Computed values

compound	space group	method	result
Ag2TiI6O18	R-3	DFT (r2SCAN)	mean Ag Bader volume 19.9 Å^3; mean Ti Bader volume 6.8 Å^3; mean I Bader volume 15.8 Å^3; mean O Bader volume 13.8 Å^3
Zr3Te4	P63/m	r2SCAN+rVV10	mean Zr Bader volume 15.9 Å^3; mean Te Bader volume 37.6 Å^3
tetragonal Mg$_3$In$_4$Ga	I4/mmm, tetragonal	DFT (r2SCAN)	mean Mg Bader volume 8.2 Å^3; mean In Bader volume 32.7 Å^3; mean Ga Bader volume 24.7 Å^3
cubic GaCr$_4$S$_8$	F-43m, cubic	DFT (r2SCAN)	mean Ga Bader volume 12.9 Å^3; mean Cr Bader volume 9.5 Å^3; mean S Bader volume 23.8 Å^3
trigonal SrAgBiCl$_6$	P-31c, trigonal	r2SCAN+rVV10	mean Ag Bader volume 20.2 Å^3; mean Sr Bader volume 18.9 Å^3; mean Bi Bader volume 20.4 Å^3; mean Cl Bader volume 32.2 Å^3
CaCuGa	Imm2	DFT (r2SCAN)	mean Ca Bader volume 14.0 Å^3; mean Cu Bader volume 20.8 Å^3; mean Ga Bader volume 23.3 Å^3
GaTaO4	Pnc2	DFT (r2SCAN)	mean Ga Bader volume 7.1 Å^3; mean Ta Bader volume 9.0 Å^3; mean O Bader volume 11.9 Å^3
tetragonal BaPd$_4$SbAs$_2$	P4/mmm, tetragonal	DFT (r2SCAN)	mean Ba Bader volume 24.2 Å^3; mean Pd Bader volume 19.6 Å^3; mean Sb Bader volume 19.2 Å^3; mean As Bader volume 21.3 Å^3